linear response in r2SCAN predicts that CuNb8Ti2 in I4/mmm, tetragonal has an electron-phonon coupling λ of 1.18. linear response in PBEsol gives AsI2La2 in P-3m1, trigonal an electron-phonon coupling λ of 0.21.